Ba5SrS6 (space group C2/m) | r2SCAN+rVV10 and r2SCAN | Fröhlich coupling constant α for holes 2.96 | E_bind of the hole polaron 100 meV | m* (hole polaron) 1.8 m_0 | mean longitudinal optical phonon energy 32 meV